Simulation summary

Formula; Symmetry; System; Functional; Remark; Result
Ba2Si (dibarium silicide); Pnma; mobile holes (h⁺); HSE06 + spin-orbit coupling; -; "Seebeck coefficient at 900 K (doping 1e+19 per cm³) 143 μV/K; Seebeck coefficient at 900 K (doping 1e+20 per cm³) 232 μV/K; Seebeck coefficient at 900 K (doping 1e+21 per cm³) 120 μV/K"
Rb2ScSi4O10F; I4/m; holes; r²SCAN + spin-orbit coupling; -; "Seebeck coefficient at 900 K (doping 1e+18 per cm³) 778 μV/K; Seebeck coefficient at 900 K (doping 1e+19 per cm³) 579 μV/K; Seebeck coefficient at 900 K (doping 1e+20 per cm³) 380 μV/K; Seebeck coefficient at 900 K (doping 1e+21 per cm³) 180 μV/K"
Ag2InGaO4; P-3m1; conduction-band electrons; r²SCAN + spin-orbit coupling; The undoped crystal's own electrons and holes change the coefficient by 10 μV/K or more up to 10¹⁸ per cm³ at 900 K, and the second set's often at heavier doping and lower temperature too. Those values hang on the gap, and on giving electrons and holes the same relaxation time. r2SCAN usually makes a gap too narrow. HSE06 gives these bands a gap of 1.74 eV; "Seebeck coefficient at 900 K (doping 1e+18 per cm³) -342 μV/K; Seebeck coefficient at 900 K (doping 1e+19 per cm³) -299 μV/K; Seebeck coefficient at 900 K (doping 1e+20 per cm³) -130 μV/K"
HfCuGe; I4/mmm; conduction-band electrons; HSE06 + spin-orbit coupling; -; "Seebeck coefficient at 900 K (doping 1e+18 per cm³) -3 μV/K; Seebeck coefficient at 900 K (doping 1e+19 per cm³) -3 μV/K; Seebeck coefficient at 900 K (doping 1e+20 per cm³) -3 μV/K; Seebeck coefficient at 900 K (doping 1e+21 per cm³) -2 μV/K"
Sr5CaTe6; C2/m; mobile holes (h⁺); HSE06 + spin-orbit coupling; -; "Seebeck coefficient at 900 K (doping 1e+18 per cm³) 605 μV/K; Seebeck coefficient at 900 K (doping 1e+19 per cm³) 408 μV/K; Seebeck coefficient at 900 K (doping 1e+20 per cm³) 218 μV/K; Seebeck coefficient at 900 K (doping 1e+21 per cm³) 75 μV/K"
Sb3SeS3; P-1; holes; r²SCAN + spin-orbit coupling; The undoped crystal's own electrons and holes change the coefficient by 10 μV/K or more up to 10²¹ per cm³ at 300 K, up to 10²¹ at 600 K and up to 10²¹ at 900 K, and the second set's often at heavier doping and lower temperature too. Those values, of which some even have their sign reversed, hang on the overlap, and on giving electrons and holes the same relaxation time. r2SCAN can close a real gap. HSE06 gives these bands no gap; "Seebeck coefficient at 900 K (doping 1e+18 per cm³) -5 μV/K; Seebeck coefficient at 900 K (doping 1e+19 per cm³) -5 μV/K; Seebeck coefficient at 900 K (doping 1e+20 per cm³) -6 μV/K; Seebeck coefficient at 900 K (doping 1e+21 per cm³) -15 μV/K"
HoAgTe2; P-421m; mobile holes (h⁺); DFT-HSE06; -; "Seebeck coefficient at 900 K (doping 1e+18 per cm³) 580 μV/K; Seebeck coefficient at 900 K (doping 1e+19 per cm³) 386 μV/K; Seebeck coefficient at 900 K (doping 1e+20 per cm³) 221 μV/K; Seebeck coefficient at 900 K (doping 1e+21 per cm³) 123 μV/K"
Ag2BeGeO4; I-4; mobile holes (h⁺); HSE06 + spin-orbit coupling; -; "Seebeck coefficient at 900 K (doping 1e+18 per cm³) 876 μV/K; Seebeck coefficient at 900 K (doping 1e+19 per cm³) 678 μV/K; Seebeck coefficient at 900 K (doping 1e+20 per cm³) 480 μV/K; Seebeck coefficient at 900 K (doping 1e+21 per cm³) 281 μV/K"
La3CuSnSe7; P63; mobile holes (h⁺); r²SCAN + spin-orbit coupling; -; "Seebeck coefficient at 900 K (doping 1e+18 per cm³) 685 μV/K; Seebeck coefficient at 900 K (doping 1e+19 per cm³) 488 μV/K; Seebeck coefficient at 900 K (doping 1e+20 per cm³) 292 μV/K; Seebeck coefficient at 900 K (doping 1e+21 per cm³) 105 μV/K"
glaserite-type K3LuV2O8; -; mobile holes (h⁺); r²SCAN + spin-orbit coupling; The holes are so heavy that they may hop rather than move in bands, which the calculation assumes; "Seebeck coefficient at 900 K (doping 1e+18 per cm³) 914 μV/K; Seebeck coefficient at 900 K (doping 1e+19 per cm³) 716 μV/K; Seebeck coefficient at 900 K (doping 1e+20 per cm³) 517 μV/K; Seebeck coefficient at 900 K (doping 1e+21 per cm³) 321 μV/K"
Rb2LiVO4; Cmc21; conduction-band electrons; HSE06 + spin-orbit coupling; The electrons are so heavy that they may hop rather than move in bands, which the calculation assumes; "Seebeck coefficient at 900 K (doping 1e+18 per cm³) -833 μV/K; Seebeck coefficient at 900 K (doping 1e+19 per cm³) -635 μV/K; Seebeck coefficient at 900 K (doping 1e+20 per cm³) -437 μV/K; Seebeck coefficient at 900 K (doping 1e+21 per cm³) -237 μV/K"
W3MoTe2Se6; P-6m2; conduction-band electrons; HSE06 + spin-orbit coupling; -; "Seebeck coefficient at 900 K (doping 1e+18 per cm³) -630 μV/K; Seebeck coefficient at 900 K (doping 1e+19 per cm³) -516 μV/K; Seebeck coefficient at 900 K (doping 1e+20 per cm³) -320 μV/K; Seebeck coefficient at 900 K (doping 1e+21 per cm³) -133 μV/K"